tantalum manganese iron germanide TaMnFe3Ge (space group P63mc, #186) by r2SCAN with spin-orbit coupling, self-consistent → self-consistent anisotropy constant K in r2SCAN -1.20 MJ/m³, self-consistent anisotropy energy per magnetic atom in r2SCAN -0.146 meV